Crystal & Symmetry & Method & Result \\
\hline
C2 Cd1 O6 Zn1 & R3̄ & GGA-PBEsol & unit cell volume (hexagonal axes) 310.8 Å³; number of atoms in the cell 30 \\
Cl6 Ir1 Mg1 & C2 & r2SCAN+rVV10 & unit cell volume (Z = 2) 365.6 Å³; volume per atom 22.85 Å³ \\